K2H2Te in C2/c, #15 by DFT (LDA) => cell volume (Z = 4) 494.6 Å³, volume per atom 24.73 Å³
PtPd2RhV2 in Pmc21, #26 by DFT-r2SCAN => cell volume (12 atoms) 172.1 Å³
Li27Cr4N16 in I-43m by DFT-PBEsol => cell volume (94 atoms) 862.0 Å³
Mg2GeO4 (magnesium orthogermanate) in Fddd, #70 by DFT-r2SCAN => cell volume (Z = 8) 619.8 Å³
MgZnTe2 in P-4m2 by SevenNet-0 (machine-learned potential) => cell volume (4 atoms) 127.6 Å³
SnZnCu2O4 in P-3m1, #164 by MACE-MPA-0 (machine-learned potential) => cell volume (Z = 1) 109.7 Å³
MnAlBO4 in Ccc2 by PBE+U => cell volume (Z = 8) 680.4 Å³, volume per atom 12.15 Å³
InLi2NaF6 in R3, #146 by DFT-r2SCAN => cell volume (hexagonal axes, 30 atoms) 343.0 Å³, volume per atom 11.43 Å³
W2N (ditungsten nitride) in Pmmn, #59 by DFT (LDA) => cell volume 70.57 Å³, number of formula units Z 2
ZrSnSe3Te in Pm, #6 by r2SCAN+rVV10 => cell volume 168.8 Å³, number of formula units Z 1, volume per atom 28.13 Å³
CaNaBN2 in I-4m2, #119 by DFT-HSE06 => cell volume 177.9 Å³, number of atoms in the cell 10, volume per atom 17.79 Å³
Ru2FeSrBa4O12 in Fmm2, #42 by r2SCAN+U => cell volume 1165 Å³, number of atoms in the cell 80
LaIn5 in Immm by DFT-r2SCAN => cell volume 320.8 Å³, number of formula units Z 2
zinc metagermanate ilmenite by DFT-HSE06 => cell volume (hexagonal axes) 297.5 Å³, number of atoms in the cell 30
alpha-V2O5 in Pmmn by DFT (LDA) (remark: doubtful: it relaxed to a cell whose proportions differ from the given one's by over 8%) => cell volume (Z = 2) 163.1 Å³, volume per atom 11.65 Å³
PdZr2H2 in I4/mmm, #139 by DFT-r2SCAN => cell volume 129.2 Å³, number of formula units Z 2
MoCo6Si6 in P6/mmm, #191 by DFT-PBE => cell volume 151.3 Å³, number of atoms in the cell 13
NaCl-type calcium telluride by MS1 => cell volume (8 atoms) 266.1 Å³
TiNa2O3 in P-1, #2 by DFT-HSE06 => cell volume 131.3 Å³, number of atoms in the cell 12
α-zirconium monosilicide in Pnma, #62 by HSE06+D3 => cell volume (8 atoms) 133.9 Å³
InAg2Zr in P4mm, #99 by DFT-PBEsol => cell volume (Z = 1) 76.10 Å³
AlSiCN in Pmn21, #31 by DFT-HSE06 => cell volume (Z = 2) 82.80 Å³
ordered Mg0.75Zn0.25O in P4/mmm, #123 by PET-MAD-S 1.6 (machine-learned potential) => cell volume 75.16 Å³, number of atoms in the cell 8, volume per atom 9.395 Å³
Rh4Mn3Sb in R-3m, #166 by r2SCAN+rVV10 => cell volume (hexagonal axes) 349.0 Å³, number of formula units Z 3, volume per atom 14.54 Å³
MgSnO3 (magnesium metastannate) in R3m, #160 by MACE-MPA-0 (machine-learned potential) => cell volume (hexagonal axes) 205.7 Å³, number of formula units Z 3
AgSbO3 (silver antimonate) in Pm-3m, #221 by DFT-r2SCAN => cell volume 60.50 Å³, number of atoms in the cell 5
Cd5SeTe4 in R3m, #160 by DFT-r2SCAN => cell volume (hexagonal axes) 1018 Å³, number of formula units Z 3, volume per atom 33.95 Å³
Zn2SSe in R3m, #160 by CHGNet 0.3.0 (machine-learned potential) => cell volume (hexagonal axes) 262.1 Å³, number of formula units Z 3
beta-manganese sulfide in F-43m, #216 by DFT-r2SCAN => cell volume 170.2 Å³, number of formula units Z 4, volume per atom 21.27 Å³
Co3Ti2Sc in P4/mmm, #123 by DFT-r2SCAN => cell volume 84.36 Å³, number of atoms in the cell 6
In4NSb3 in P3m1 by PET-MAD-S 1.6 (machine-learned potential) => cell volume 237.5 Å³, number of formula units Z 1, volume per atom 29.69 Å³
ZnTiHfN in Cmcm, #63 by DFT-r2SCAN => cell volume (16 atoms) 218.4 Å³